DFT results

compound, space group, case, functional, remark, result
Zn3Ga3SbAs2S3, Cm, -, DFT-PBEsol, -, B0 67 GPa
tetragonal Pd3RhTi8, "P4/mmm, no. 123", -, DFT (r2SCAN), -, B0 157 GPa
(PH4)Cl·3HF, P1, -, r²SCAN+rVV10, -, magnetization M 0.00 μB/atom
monoclinic BiO4Y, "C2/c, no. 15", -, r²SCAN+rVV10, -, theoretical density 7.73 g cm⁻³; cohesive energy (E_coh) 5.29 eV/atom
Ca2Hf7O16, R-3, -, DFT (r2SCAN), -, elastic constant C15 22.7 GPa
rhombohedral nickel tellurite, "R-3, no. 148", "double counting: following, bands: r2scan, kelvin: 600, wavelength: 633", r²SCAN+DMFT at 600 K with no U on the anions, -, energy gap of the paramagnetic state in the DFT+DMFT calculation of optical properties 3.0 eV; DMFT reflectance at 633 nm 13 %; DMFT absorption coefficient at 633 nm 0.0 per μm; photon energy at which an insulator's DMFT absorption coefficient reaches 5 μm⁻¹ 3.1 eV; DMFT solar absorptance of an insulating film 200 nm thick 5 %
triclinic Fe7Ga12, "P-1, no. 2", -, DFT (r2SCAN), -, dNN(Fe–Ga) 2.46 Å
monoclinic LiN5Ta3Ti, "C2/m, no. 12", (0 2 1) surface, DFT (r2SCAN), -, surface formation energy 2.35 J/m^2
CrCo2InC, P4/mmm, -, DFT (r2SCAN), -, "ħω_p (intraband, unscreened) 3.55 eV; lowest bare plasma energy over all polarisations 3.08 eV; lowest plasmon energy ħω_pl 16.12 eV; solar absorptivity of the opaque material 51 %; daylight transmittance of a 10 nm film 30 %; width of the hyperbolic region 0.00 eV"
triclinic Si2C3H6Cl4, "P-1, no. 2", -, r²SCAN+rVV10, -, energy above the convex hull 28 meV per atom; cohesive energy (E_coh) 4.12 eV/atom; theoretical density 1.73 g cm⁻³
orthorhombic Ru4ScTi3, "Pmmm, no. 47", -, DFT (r2SCAN), -, average Bader volume of Sc 9.4 Å^3; average Bader volume of Ti 9.3 Å^3; average Bader volume of Ru 20.4 Å^3
tetragonal Co2Hf3Mn, "P4/mmm, no. 123", -, DFT (r2SCAN), -, abs(m_spin) on Mn (SOC) 0.30 μB; abs(m_spin) on Co (SOC) 1.30 μB; total spin magnetization with SOC 1.33 μB per formula unit
monoclinic SBN50, "P2/m, no. 10", -, DFT (r2SCAN), doubtful, harmonic mean of the directional hole effective masses 1.798 mₑ
rhombohedral GaSbTeZn, "R3m, no. 160", -, Boltzmann equation in r²SCAN+rVV10, -, "wave-like tunneling fraction of the lattice thermal conductivity at 300 K from the Boltzmann transport equation with r2SCAN 0.32 %; ratio of κL in the most conductive direction to that in the least conductive at 300 K (Boltzmann transport, r²SCAN) 1.03; lowest principal lattice thermal conductivity at 300 K from the phonon Boltzmann equation with r2SCAN force constants 16.29 W/m·K; mean fractional phonon linewidth at T = 300 K from r²SCAN Boltzmann transport calculations 0.67 %; average lattice thermal conductivity at 300 K (r2SCAN+rVV10) 16.61 W/m·K"
orthorhombic Ba3F10Np, "Cmcm, no. 63", -, DFT (r2SCAN), -, volume per atom 16.8 Å^3/atom
amorphous Ge25Se46S29, -, -, r²SCAN+rVV10, a learned potential made the glass, mean Born effective charge of germanium 2.41 e; mean Born effective charge of sulfur -1.12 e; mean Born effective charge of selenium -0.61 e
monoclinic IMgS2Sb, "C2/m, no. 12", on the lattice of MgSbSe2I, DD-r²SCANH, -, computed energy gap 2.06 eV
trigonal Ba3O9Sn2Zr, "P-3m1, no. 164", -, DFT (r2SCAN), -, average net Bader charge per Ba atom 1.58 e; average net Bader charge per Zr atom 2.64 e; average net Bader charge per Sn atom 2.57 e; average net Bader charge per O atom -1.39 e
orthorhombic CoCrH, "Pmma, no. 51", -, DFT (r2SCAN), -, Vzz(Cr) 1.08 ×10²¹ V/m²; EFG asymmetry parameter η at the Cr site 0.22; magnitude of CQ(Cr) 3.93 MHz; max. NQR freq. (Cr) 1.98 MHz; Vzz(Co) 2.31 ×10²¹ V/m²; EFG asymmetry parameter η at the Co site 0.05
hexagonal AlCaNi2, "P6_3/mmc, no. 194", -, DFT (r2SCAN), -, average net Bader charge per Ca atom 1.38 e; average net Bader charge per Ni atom -1.44 e; average net Bader charge per Al atom 1.49 e
triclinic Ag14Mg2Te9, "P-1, no. 2", "Mg vacancy, in the growth that favours it most", r²SCAN+rVV10 with HSE06 band edges, -, formation energy with the Fermi level at midgap -0.32 eV
tetragonal CuInS8V4, "I-4m2, no. 119", -, DFT (r2SCAN), -, ab-plane hole mass 4.3 mₑ; hole eff. mass (c direction) 37 mₑ
SrRu2O8, R-3, "(10-11) surface, ending in O over RuO", DFT (r2SCAN), -, atom-projected moment m of the Ru atoms closest to the surface 0.31 μB
monoclinic HgS2Zn, "Cm, no. 8", holes, r²SCAN + SOC, "The undoped crystal's own electrons and holes change the coefficient by 10 μV/K or more up to 10¹⁸ per cm³ at 900 K, and the second set's often at heavier doping and lower temperature too. Those values hang on the gap, and on giving electrons and holes the same relaxation time. r2SCAN usually makes a gap too narrow. HSE06 gives these bands a gap of 1.52 eV", maximum power factor divided by relaxation time at 300 K 10 ×10¹⁰ W/(m K² s); maximum power factor divided by relaxation time at 600 K 32 ×10¹⁰ W/(m K² s); maximum power factor divided by relaxation time at 900 K 54 ×10¹⁰ W/(m K² s)
cubic AuMo3, "Pm-3n, no. 223", -, PET-OMat-S (machine-learned potential), -, Hill-averaged shear modulus GH 49.98 GPa; VRH Young's modulus 139.9 GPa; single-crystal elastic constant C11 382.6 GPa; single-crystal elastic constant C12 156.3 GPa; single-crystal elastic constant C44 26.84 GPa; Poisson's ratio (Voigt–Reuss–Hill average) 0.399
orthorhombic Y4C5 (010) on tetragonal Y2Ge2O7 (101), -, -, r²SCAN+rVV10, this method failed a lab check: work of separation, ideal work of separation 2.74 J/m^2
face-centered cubic rhodium metal, -, at 600 K, DFT (r2SCAN), "metallic, and in good metals electrons carry most of the heat; by r2SCAN, their part is 160 W/(m K) at 300 K; the lattice part leaves out scattering by electrons, so may be too high", lattice thermal conductivity 18 W/m·K; lattice thermal conductivity κ_pure of isotopically pure material 18 W/m·K; lattice thermal conductivity including grain-boundary scattering (100 nm grains) 14 W/m·K; lattice thermal diffusivity 5.9 mm²/s; ρc_v 2.97 MJ/(m³ K); heat-capacity-weighted relative anharmonic linewidth (% of phonon frequency) 0.92
tetragonal AgCr2O8Y, "I-4m2, no. 119", -, DFT (r2SCAN), -, silver 4d occupation number per atom 9.8; centre of gravity of the occupied Ag 4d states with respect to the top of the valence band -1.10 eV; yttrium 4d occupation number per atom 1.1; centre of gravity of the occupied Y 4d states with respect to the top of the valence band -4.12 eV; chromium 3d occupation number per atom 3.9; centre of gravity of the occupied Cr 3d states with respect to the top of the valence band -4.93 eV
tetragonal Al5Rh4Zn, "P4/mmm, no. 123", -, DFT (r2SCAN), -, rhodium 4d density of states at the Fermi energy per eV per rhodium atom 0.38; zinc 3d density of states at the Fermi energy per eV per zinc atom 0.016; aluminum 3p density of states at the Fermi energy per eV per aluminum atom 0.18
trigonal CaS3Sn2, "P-3m1, no. 164", -, hybrid DFT (HSE06), -, computed lowest direct bandgap 0.904 eV
tetragonal FePt6Sn, "P4/mmm, no. 123", -, DFT (r2SCAN), -, total DOS at the Fermi energy calculated with SOC 0.45 per eV per atom
monoclinic CN3Nb2V2, "P2/m, no. 10", -, revTPSS, -, "near-Fermi-level density of states (DOS, window half-width ≈ 0.2 eV) 0.442 states/eV per atom"